Calculated properties

Ag2CuCdCl6 [P1] by r2SCAN shifted to the HSE06 gap → long-wavelength limit of the optical refractive index n$_∞$ 2.10, high-frequency dielectric constant 4.39, refractive index at a wavelength of 589 nm 2.18, long-wavelength Δn 0.327, double refraction for 589 nm light 0.419, direct absorption edge (α = 1 μm⁻¹) 2.01 eV